Simulation summary

- B20 MnSi: LDA total magnetic moment 0.69 μB per formula unit
- orthorhombic Na3Cr2Co2O8 [Pmmn]: PBE+U magnetic moment per formula unit 0.00 μB
- Na6LiSc14As7S14 [R-3]: r²SCAN+rVV10 total spin moment 0.00 μB/formula unit
- MgHg2Te3 [Cc]: r²SCAN+rVV10 total magnetic moment per formula unit 0.00 μB
- tetragonal Li2Tl2SnTe4 [P4_2/mcm]: r²SCAN+rVV10 magnetic moment 0.00 μB/formula unit
- KScTa2O7 [I-4m2]: HSE06 magnetic moment 0.00 μB per formula unit
- MgAlSb [I4/mmm]: LDA net magnetic moment 0.00 μB per formula unit
- orthorhombic BaTm2O4 [Pnma]: r2SCAN (remark: 4f moments left out) magnetic moment 0.00 μB per formula unit
- TeCl2F2 [P-421m]: r²SCAN+D4 magnetic moment 0.00 μB/formula unit
- hexagonal AlGe2Br4F3 [P-6m2]: rev-vdW-DF2 net magnetic moment 0.00 μB/formula unit
- orthorhombic Sc4RuBr6 [Pbam]: r²SCAN+rVV10 total magnetic moment 0.00 μB per formula unit
- tetragonal Hf4MnCu [P4/mmm]: HSE06 (remark: doubtful: the run may have ended in a false, metastable or unconverged electronic or spin state) total spin moment 0.05 μB per formula unit
- Ce3O [P4/nmm]: PBEsol net magnetic moment 0.00 μB per formula unit
- CsNiI3 [P63/mmc]: r²SCANh total magnetic moment 0.00 μB per formula unit
- IrGaSn [R-3m]: r2SCAN magnetic moment per formula unit 0.00 μB
- Lu2HO2F [P42mc]: r²SCAN+rVV10 total spin moment per formula unit 0.00 μB
- KAlSb4 [Pnma]: r2SCAN net moment per formula unit 0.00 μB
- orthorhombic CsMnGeO4 [Pna2_1]: PBE+U (remark: another spin order may be lower) net moment 4.00 μB/formula unit
- rhombohedral La4N3 [R-3m]: r²SCAN+D4 (remark: the magnetic order is undecided) magnetic moment 0.45 μB per formula unit
- rhombohedral Li2CoMn3O8 [R3m]: PBEsol+U total magnetic moment 6.00 μB per formula unit
- Sr2ScWO6 [P-1]: r²SCAN+U net magnetic moment 0.00 μB per formula unit
- tetragonal VHfTaO6 [P4_2nm]: SCAN+rVV10 (remark: other calculations of this phase find no net moment) magnetic moment 2.00 μB/formula unit
- rhombohedral AlCrV2O6 [R3]: r²SCAN+U total magnetic moment 1.0 μB per formula unit
- monoclinic HfMoO4 [Pc]: r²SCAN+U (remark: the magnetic order is undecided) total magnetic moment 2.00 μB/formula unit
- triclinic Mn3Sb5O9I3 [P-1]: r²SCAN+U+rVV10 net moment 0.00 μB/formula unit
- orthorhombic Ti2VO4 [Fdd2]: HSE06 magnetic moment per formula unit 1.00 μB
- trigonal NiCo2Pd [P3m1]: HSEsol (remark: another spin order may be lower) total spin moment per formula unit 4.82 μB
- tetragonal LiCa2NS [P4/mmm]: r2SCAN net magnetic moment 0.00 μB per formula unit
- trigonal VNb2Pt2S10 [P-3m1]: HSE06+D3(BJ) (remark: another spin order may be lower) magnetic moment per formula unit 1.09 μB
- cubic ScNb3N4 [Pm-3m]: r2SCAN total spin moment 0.00 μB/formula unit
- monoclinic MoFeAs2 [P2_1/m]: r2SCAN magnetic moment 0.00 μB per formula unit
- orthorhombic Y3MgRuIr2Zn2 [Amm2]: r2SCAN net moment 0.00 μB/formula unit